Simulation summary

defect stannite In2Se4Zn; MACE-MPA-0 (machine-learned potential); cell volume V 403.8 Å³; number of formula units Z 2
Ca3In6Bi2Sb (calcium indium bismuth antimonide) in C2/m, monoclinic; DFT-PBEsol; cell volume 639.1 Å³; number of formula units Z 2
Mg3NiSi3 (magnesium nickel silicide) in C2/m, monoclinic; DFT-r2SCAN; unit-cell volume (Z = 4) 463.7 Å³; volume per atom 16.56 Å³
VNbMo2O10 (vanadium niobium molybdenum oxide) in P4mm, tetragonal; PET-OMat-S (machine-learned potential) (remark: doubtful: it relaxed to a cell whose proportions differ from the given one's by over 8%); unit-cell volume (14 atoms) 202.9 Å³
NaLaFe2O6 (sodium lanthanum iron oxide) in R32, rhombohedral; DFT-r2SCAN; cell volume V (hexagonal axes) 324.6 Å³; number of formula units Z 3
TiCoSi (titanium cobalt silicide) in P-62m, hexagonal; DFT-r2SCAN; unit-cell volume (9 atoms) 115.6 Å³; volume per atom 12.84 Å³
BaSSe in Cc, monoclinic; PET-OMat-S (machine-learned potential); unit-cell volume (Z = 4) 391.0 Å³
NbVAu2Al2 intermetallic in C2/m, monoclinic; DFT-HSE06; cell volume 195.5 Å³; number of formula units Z 2
CaMn4O8 (calcium manganese oxide) in P-1, triclinic; r2SCAN+U+rVV10; unit cell volume 162.6 Å³; number of formula units Z 1; volume per atom 12.51 Å³
Zr5TaAu2 intermetallic in P-4m2, tetragonal; DFT-HSE06; volume of the unit cell (Z = 1) 161.5 Å³
Sr2HfTiO6 (strontium hafnium titanium oxide) in I4/m, tetragonal; DFT-PBEsol; unit cell volume (20 atoms) 252.1 Å³
SrYAu2Ge2 (strontium yttrium gold germanide) in P-3m1, trigonal; DFT-r2SCAN; conventional cell volume 140.0 Å³; number of atoms in the cell 6; volume per atom 23.34 Å³
wurtzite InSb in P6_3mc, hexagonal; PET-OMAD-S (machine-learned potential); unit cell volume 138.4 Å³; number of formula units Z 2; volume per atom 34.60 Å³
Ta3VWCr in Imm2; SevenNet-0 (machine-learned potential); cell volume 385.4 Å³; number of atoms in the cell 24; volume per atom 16.06 Å³
AsB3Sb2 in I-4m2, tetragonal; MACE-MPA-0 (machine-learned potential); cell volume 203.2 Å³; number of formula units Z 2; volume per atom 16.93 Å³
CsBaBi2 intermetallic in C2/m, monoclinic; DFT-r2SCAN; unit cell volume (16 atoms) 753.9 Å³